* SrNiPdGe$_{2}$ (space group I$\bar{4}$m2, #119): DFT-r2SCAN Ge 4p orbital occupancy per atom 3.2, band center ε_4p − E$_{F}$ of occupied Ge states -3.06 eV